With r2SCAN+U, we obtain for Fe3(BO3)2 (Pnnm) an isochoric heat capacity (50 K) of 22 J/(mol K), an isochoric heat capacity (100 K) of 75 J/(mol K), an isochoric heat capacity (200 K) of 145 J/(mol K), an isochoric heat capacity (298 K) of 184 J/(mol K), an isochoric heat capacity (600 K) of 238 J/(mol K) and an isochoric heat capacity (1000 K) of 258 J/(mol K). Calculations on Ni2Se3 (R-3) (-0.5% biaxial strain in the (0001) plane) with PBEsol+DMFT yield an electronic heat capacity coefficient γ of 9.120 mJ/(mol K²). With r2SCAN+rVV10, harmonic, at constant volume, we obtain for NaCa2N (P-3m1) a harmonic heat capacity at 298 K by r2SCAN of 90.0 J/(mol K). With PBEsol+DMFT, we obtain for a thin film exposing the (110) face of LiCaCoH6 (thickness ~9 Å, Cl replacing the outermost H atoms) an electronic heat capacity coefficient γ of 5.967 mJ/(mol K²). With PBEsol+DMFT, we obtain for TiAl2 (I41/amd) (+0.75% biaxial strain in the (001) plane) an electronic heat capacity coefficient γ of 2.607 mJ/(mol K²). With r2SCAN+rVV10, we obtain for Y2Ag2Te3Se (Cm) a vibrational entropy (50 K) of 71.2 J/(mol K), a vibrational entropy (100 K) of 164.8 J/(mol K), a vibrational entropy (200 K) of 288.0 J/(mol K), a vibrational entropy (298 K) of 364.8 J/(mol K), a vibrational entropy (600 K) of 502.4 J/(mol K) and a vibrational entropy (1000 K) of 604.0 J/(mol K). With PBEsol+DMFT, we obtain for MgLa2Co2 (Cmmm) (+2.4% uniaxial strain along [001]) an electronic heat capacity coefficient γ of 22.235 mJ/(mol K²). Calculations on ScRhGeAl4 (P4/mmm) with PBEsol+DMFT yield an electronic heat capacity coefficient γ of 5.460 mJ/(mol K²). Calculations on V (Fddd) with PBEsol+DMFT yield an electronic heat capacity coefficient γ of 4.186 mJ/(mol K²). In experiments on V (Im-3m), the Sommerfeld coefficient is 9.82 mJ/(mol K²). With r2SCAN, harmonic, we obtain for Cu2ScTe3 (C2/m) a vibrational entropy at 298 K by r2SCAN of 240.6 J/(mol K), a highest phonon at Γ without the LO shift by r2SCAN of 241 cm⁻¹, a most imaginary phonon (negative, or 0 if there is none) by r2SCAN of 0 cm⁻¹, a lowest optical phonon at Γ (negative if imaginary) by r2SCAN of 45 cm⁻¹, a mean phonon frequency by r2SCAN of 129 cm⁻¹ and a zero-point energy by r2SCAN of 24.0 meV per atom. With PBEsol+DMFT, we obtain for Y2PdGe (Amm2) an electronic heat capacity coefficient γ of 4.400 mJ/(mol K²). Calculations on La6Ir2In (C2/m) with DFT (r2SCAN) yield an energy above hull of 77 meV/atom, a cohesive energy of 5.03 eV/atom, a states at Fermi level of 0.72 per eV per atom, an unenhanced Sommerfeld coefficient of 15.30 mJ/(mol K²), a density of 8.21 g/cm³ and a formation energy with spin-orbit coupling of -0.546 eV/atom.